tetragonal beryllium telluride (BeTe) (space group P42/mnm) was studied in MS-B86bl, where its unit cell volume equals 192.6 Å³, its number of formula units Z equals 4 and its volume per atom equals 24.07 Å³.